DFT results

According to DFT-r2SCAN, a dilute Cr solute in Sc3CoGa5 in P-62m (remark: it replaces Co) has a ΔH_soln (at solute saturation) of 0.34 eV, a ΔV of 8.9 Å³ per solute atom and a μ_solute of 3.4 μB.